Calculated properties

[r2SCAN+rVV10] Cs3LaBr6 in C2/c, (100) surface, ending in 0.5 Cs (out of 2 Cs) over 3 Br, Cs, La, Cs, 3 Br, 2 Cs and 2 Br, from the bulk band edges: surface EA = 0.84 eV